First-principles data

We ran r2SCAN+U on MnAlW2O8 (Pc) and found that its nearest neighbours (W–O) is 1.81 Å, its nearest neighbours (Al–O) is 1.83 Å and its nearest neighbours (Mn–O) is 2.03 Å.
We ran HSE06+D3(BJ) on HfSnS₂Se₂ (Cm) ([001] axis strained uniaxially by -1.5%) and found that its volume is 23 Å³/atom.
We ran DFT-r2SCAN on RaAl₄S₇ (Pmn2₁) and found that its energy above hull is 0.0 meV/atom, its cohesive energy is 4.58 eV/atom, its density is 3.30 g/cm³ and its formation energy with spin-orbit coupling is -1.533 eV/atom.
When HfNi5P (P4/mmm) is calculated with DFT-r2SCAN, the interband ε2 (0.5 eV) is 29, the interband ε2 (0.75 eV) is 31, the interband ε2 (1 eV) is 37, the interband ε2 (1.25 eV) is 35, the interband ε2 (1.5 eV) is 31 and the interband ε2 (2 eV) is 26.
When hexagonal MoTe₂(0001) with an orthorhombic V₂B₃(010) overlayer is calculated with r2SCAN+rVV10, the shortest distance across is 2.61 Å and the interface dipole is -0.17 eV.
We ran DFT-r2SCAN on the neutral F self-interstitial in LiRuF₆ (P312) (supercell size: 24 atoms) and found that its net spin moment of the cell is 8.001 μB and its largest spin moment on one atom is 2.171 μB.
We ran r2SCAN+rVV10 on SnSi3 (R-3m) (on the lattice of GeSi3) and found that its density of states within about 0.2 eV of the Fermi level is 0.057 states/eV per atom.
We ran DFT-HSE06 on F incorporated on the Se sublattice in BaHgSe₂ (Pmc2₁) (Wyckoff site 2b, x = 0.5, y = 0.02, z = 0.28) and found that its transition level above valence band (+1/-1) is 1.18 eV and its transition level below conduction band (+1/-1) is 0.38 eV.
When SrAl₂(PO₄)₂F₂ (P2₁2₁2₁) (for T = 600 K) is calculated with DFT-r2SCAN, the frequency below which heat is carried (50%) is 101 cm-1 and the frequency below which heat is carried (90%) is 424 cm-1.
We ran DFT-HSE06 on ordered LiIn₀.₅Ga₀.₅O₂ (I-4) (under 12 GPa pressure) and found that its lowest optical phonon at the zone centre (negative if imaginary) is 149.0 cm⁻¹.
When a random mixed crystal of V₁.₂₅In₀.₇₅O₃ (C2/c) is calculated with r2SCAN+U, the mixing energy is 48.6 meV/atom, the interaction parameter is 0.519 eV per shared site, the density is 5.89 g/cm³ and the volume above Vegard's law is 0.6 %.
When Sc₅TiCu₄ (P4/mmm) is calculated with DFT-r2SCAN, the bulk modulus is 87 GPa.
When BC₉N₂Br₂Cl₅F₂ (P-1) is calculated with r2SCAN+rVV10, the mean Bader charge (B) is 2.44 e, the mean Bader charge (C) is 0.31 e, the mean Bader charge (N) is -1.47 e, the mean Bader charge (Br) is 0.07 e, the mean Bader charge (Cl) is -0.14 e and the mean Bader charge (F) is -0.86 e.
When CaO₂ (C2/c) is calculated with r2SCAN, at 300 K with vibrations, the volume at 300 K with vibrations by r2SCAN is 12.51 Å³ per atom.
When In₀.₄₁Sn₀.₃₉Zr₀.₂O₁.₇₉ glass is calculated with r2SCAN with HSE06's shift (remark: a learned potential made the glass), the refractive index at 633 nm is 2.094.
We ran DFT-r2SCAN on La₈AuZn₂ (C2/m) and found that its unscreened plasma energy of free electrons is 2.34 eV, its least unscreened plasma energy over polarisations is 2.05 eV, its lowest plasmon is 10.59 eV, its plasmonic quality −ε1/ε2 at 633 nm is 0.53, its sunlight absorbed by an opaque piece is 32 % and its daylight through a 10 nm film is 21 %.
We ran DFT-HSE06 on hexagonal CrSi₂ ([0001] axis strained uniaxially by +1%) and found that its calculated band gap is 1.2 eV. In experiments on unstrained CrSi2 (P6222), the band gap is 0.3 eV (approximate value).
We ran DFT-r2SCAN on K₂FeS₂F (P-3m1) and found that its mean Bader charge (K) is 0.83 e, its mean Bader charge (Fe) is 1.37 e, its mean Bader charge (S) is -1.08 e and its mean Bader charge (F) is -0.87 e.
We ran DFT-r2SCAN on Sr₄Pt₃Cu (Pmm2) and found that its unscreened plasma energy of free electrons is 3.21 eV, its least unscreened plasma energy over polarisations is 2.50 eV, its lowest plasmon is 6.73 eV, its sunlight absorbed by an opaque piece is 55 %, its daylight through a 10 nm film is 37 % and its width of hyperbolic range is 0.00 eV.
We ran DFT-r2SCAN on Y₂Cu₃Sn₆ (I4mm) and found that its interband ε2 (3 eV) is 15 and its interband ε2 (5 eV) is 6.9.
When electrons in rock-salt LaSb (Fm-3m) is calculated with r2SCAN with spin–orbit coupling (remark: The undoped crystal's own electrons and holes change the coefficient by 10 μV/K or more up to 10²⁰ per cm³ at 300 K, up to 10²⁰ at 600 K and up to 10²⁰ at 900 K, and the second set's often at heavier doping and lower temperature too. Those values hang on the overlap, and on giving electrons and holes the same relaxation time. r2SCAN can close a real gap. HSE06 gives these bands no gap), the Seebeck coefficient at 300 K (doping 1e+18 per cm³) is -15 μV/K, the Seebeck coefficient at 300 K (doping 1e+19 per cm³) is -15 μV/K, the Seebeck coefficient at 300 K (doping 1e+20 per cm³) is -19 μV/K and the Seebeck coefficient at 300 K (doping 1e+21 per cm³) is -22 μV/K.
When Gd₂Ni₂O₅ (P4/mmm) is calculated with r2SCAN+U shifted to the HSE06 gap, the refractive index at 589 nm (across c) is 2.43 and the refractive index at 589 nm (along c) is 2.56.
We ran HSE06 with spin–orbit coupling on conduction electrons in AgSbTeO₆ (P-31c) and found that its Seebeck coefficient at 300 K (doping 1e+18 per cm³) is -360 μV/K, its Seebeck coefficient at 300 K (doping 1e+19 per cm³) is -175 μV/K and its Seebeck coefficient at 300 K (doping 1e+20 per cm³) is -50 μV/K.
When the Sr₃ZnCoO₆(0 0 1) surface (C2/c) (O-terminated, with SrZn beneath, from the bulk band edges) is calculated with r2SCAN+U, the surface electron affinity is 2.9 eV.